First-principles data

| Formula | Space group | System | Method | Computed band gap [eV] | observed |
|---|---|---|---|---|---|
| WS2 | - | sheet | HSE06 | 2.4 | - |
| orthorhombic KU$_2$Se$_6$ | Immm, no. 71 | - | r2SCAN+rVV10 | 0.0 | - |
| Li4Ni3F12 | R-3 | - | r2SCAN | 0.1 | - |
| AgO | P6222 | no spin | r2SCAN | 0.0 | AgO (monoclinic, P21/c): band gap 0.7 eV |
| orthorhombic ThOs | Cmcm, no. 63 | - | r2SCAN+rVV10 | 0.0 | - |
| LaScSe3 | Pnma | - | r2SCAN | 1.6 | - |
| MgAg | R-3m | - | PBE+D4 | 0.0 | MgAg (Pm-3m): band gap 0 eV (metallic, no gap) |
| ZnO | - | (0001) biaxial strain, ε$_∥$ = +3.6%, ε$_⊥$ = 0 | HSE06@PBE | 2.4 | unstrained ZnO (wurtzite, P63mc): band gap 3.2 eV |